We ran SevenNet-l3i5 (machine-learned potential) on SnCr5 (Cmmm, #65) and found that its E_f is 0.12 eV per atom.

We ran r²SCAN on CaAs2O6 (P63/mcm, #193) (at T = 300 K) and found that its frequency at 50% cumulative lattice thermal conductivity for 100 nm grains is 123 cm^-1 and its frequency at 90% cumulative lattice thermal conductivity for 100 nm grains is 365 cm^-1.

We ran r²SCAN on NbMoSn4 (I4/mcm) and found that its calculated band gap is 0.00 eV.

When Mn as a dilute alloying solute in Sn4Ni3 (C2/m, #12) is calculated with r²SCAN (remark: it replaces Ni), the dissolution energy at saturation is 0.27 eV, the volume change is 7.7 Å³ per solute atom and the μ_solute is 3.5 μB.

We ran r²SCAN on Zr2Fe3Sn (P63/mmc) and found that its Zr 4d PDOS at EF (states/eV/Zr atom) is 0.54, its Fe 3d PDOS at EF (states/eV/Fe atom) is 0.46, its Sn 5s PDOS at EF (states/eV/Sn atom) is 0.018 and its Sn 5p PDOS at EF (states/eV/Sn atom) is 0.16.

We ran r²SCAN on InZnON (Pca21, #29) and found that its calculated band gap is 0.52 eV.

We ran r²SCAN on InYBa (P4/nmm, #129) and found that its reflectance trough wavelength is 410 nm and its dip reflectance is 42 %.

We ran r²SCAN on Cs3NpO4(OH)2·3H2O (C2/c, #15) and found that its energy above hull (E_hull) is 0.0 meV/atom, its cohesive energy is 4.08 eV per atom, its calculated density is 4.50 g/cm³ and its formation energy with SOC is -1.680 eV per atom.

We ran r²SCAN+rVV10 and r²SCAN on BeCd3Te4 (I-42m, #121) and found that its most intense Raman peak is 63 cm^-1, its percent of the area under the Raman spectrum due to the strongest band is 29, its Raman scattering efficiency of the most intense mode is 1200 ×10⁻⁹ per cm per sr, its differential Raman cross section per unit volume summed over all lines is 4200 ×10⁻⁹ per cm per sr and its mean optical dielectric constant is 7.44.

We ran r²SCAN+rVV10 shifted to the HSE06 gap on Ti2NpK3Se6 (C2/m, #12) and found that its refractive index extrapolated to infinite wavelength is 2.79, its clamped-ion dielectric permittivity ε(∞) is 7.79, its refractive index at 589 nm is 2.03, its Δn(λ → ∞) is 0.996, its double refraction for 589 nm light is 0.363 and its E_onset (direct absorption, α = 1/μm) is 1.38 eV.

When LiLaPaN3 (Cmcm) is calculated with HSE06, the calculated Eg (direct) is 2.59 eV, the calculated fundamental gap including spin–orbit effects is 1.80 eV and the calculated direct gap Eg,dir with spin-orbit coupling included is 2.31 eV.

When Al2Si2O7 (C2/c, #15) (temperature: 300) is calculated with HSE06, the HSE06 lattice thermal conductivity κ_lat in the c direction at 300 K from the phonon Boltzmann equation is 23.77 W/(m·K).

When V3TaN4 (Cmm2, #35) is calculated with PBEsol, the min. optical phonon freq. at Γ (imag. as negative) is 241.7 cm^-1.

When CuPdSc (I4mm, #107) is calculated with r²SCAN, the mean atoms-in-molecules (AIM) charge on Sc is 1.58 e, the mean atoms-in-molecules (AIM) charge on Pd is -1.08 e and the mean atoms-in-molecules (AIM) charge on Cu is -0.50 e.

We ran vdW-DF-cx on SnMg2GeSe6 (R3, #146) and found that its cell volume per atom is 24.3 Å³ per atom.

When Ti6Sn2C (P-3m1) is calculated with r²SCAN, the CIELAB lightness is 73, the redness (a*) is 0.00, the CIE 1976 b* coordinate is 2 and the C* value in CIELAB color space is 2.

We ran r²SCAN on the (010) surface of Sn2AgLa2 (C2/m, #12) (Sn2AgLa2 termination above Sn2AgLa2) and found that its mean in-plane tensile surface stress is 0.4 N/m.

We ran r²SCAN on Al3LaCaO7 (P21, #4) and found that its G is 55.9 GPa, its Young's modulus is 145 GPa, its transverse contraction ratio is 0.30, its calculated density is 3.93 g/cm³, its K is 119 GPa and its universal anisotropy is 0.36.

We ran r²SCAN on Ir2Ba3Si4 (C2/m, #12) and found that its nearest-neighbour Ir–Si distance is 2.39 Å and its nearest-neighbour Ba–Si distance is 3.34 Å.

When Fr3Ag3As2 (R-3m) is calculated with r²SCAN+rVV10, the mean atoms-in-molecules (AIM) charge on Fr is 0.72 e, the mean atoms-in-molecules (AIM) charge on Ag is -0.13 e and the mean atoms-in-molecules (AIM) charge on As is -0.88 e.

When SnZn2Hf (P4/mmm, #123) is calculated with r²SCAN, the plasma frequency along the a axis is 6.0 eV and the ħω_p,c is 5.8 eV.

We ran r²SCAN on InCuTi (P63/mmc, #194) and found that its cell volume per atom is 16.7 Å³ per atom.

We ran r²SCAN on IrY2Si2 (P4/mbm, #127) and found that its imaginary part of the interband dielectric function at 0.5 eV is 32, its imaginary part of the interband dielectric function at 0.75 eV is 28, its imaginary part of the interband dielectric function at 1 eV is 14, its imaginary part of the interband dielectric function at 1.25 eV is 11, its imaginary part of the interband dielectric function at 1.5 eV is 10 and its imaginary part of the interband dielectric function at 2 eV is 13.

When C on O's site in RbZr2(PO4)3 (R-3c) (site 36f at 0.05 0.21 0.2, in the growth that favours it most) is calculated with r²SCAN with HSE06 band edges (remark: further charges may be stable), the formation energy E_f of the defect with charge +4 for a Fermi level at the top of the valence band is -3.50 eV, the formation energy E_f of the defect with charge +3 for a Fermi level at the top of the valence band is -1.71 eV, the formation energy E_f of the defect with charge +1 for a Fermi level at the top of the valence band is 2.47 eV, the formation energy E_f of the defect with charge 0 for a Fermi level at the top of the valence band is 4.42 eV and the formation energy E_f of the defect with charge -1 for a Fermi level at the top of the valence band is 8.43 eV.

When ScTlGeI6 (P312, #149) is calculated with r²SCAN+rVV10, the magnitude of CQ(I) is 417 MHz and the highest I NQR frequency is 123 MHz.

When In4CO4 (Cmc21, #36) is calculated with TPSS, the E_f is -0.92 eV per atom.

When V5CrRu6 (Cmmm) is calculated with r²SCAN, the E_f is -0.26 eV per atom.

We ran HSE06 on Y4Ca3Se8 (C2/m, #12) and found that its calculated band gap is 0.00 eV.

We ran DD-r²SCANH with spin-orbit coupling on Nb3K2F9 (C2/m, #12) and found that its Eg^dir − Eg (DD-r2SCANH) is 0.00 eV.

When Sn4PbO10 (P42/mnm, #136) is calculated with r²SCAN+rVV10, the cell volume per atom is 12.4 Å³ per atom.

When oxygen-site fluorine (FO) in RhInSr3O6 (R-3c, #167) is calculated with r²SCAN with HSE06 band edges (remark: further charges may be stable), the zero-phonon transition energy for hole capture by the q = 0 defect is 2.30 eV, the Franck–Condon relaxation energy on hole trapping by the 0 charge state is 1.28 eV, the mean energy of the phonons coupled to hole capture by a centre of charge 0 is 46 meV, the lower bound to the Huang-Rhys S factor for hole capture at a centre in charge state 0 is 27.7, the ΔEb (classical, nonradiative hole capture, q = 0) is 0.20 eV and the peak emission energy Eem for hole capture at charge 0 (if radiative) is 1.02 eV.

We ran HSE06 on Y6GeTe3S2 (C2/m) and found that its calculated fundamental gap including spin–orbit effects is 0.00 eV.